First-principles data

KMnH3 [P6_3/mmc, #194] was studied in DFT-HSE06, where its computed energy band gap equals 2.41 eV.
Within HSE06@PBE, Ba2ZnWO6 [Fm-3m] is found to have a computed energy band gap of 4.87 eV.